{"compound": "RaSr2MgSi2O8", "space_group": "No. 164", "method": "r2SCAN meta-GGA", "conduction-band effective mass parallel to the ab plane [m_e]": 0.37, "electron effective mass along c [m_e]": 0.45}
{"compound": "Sc2Nb3Si3", "space_group": "No. 38", "method": "r2SCAN meta-GGA", "density of states at the Fermi level [per eV per atom]": 0.39}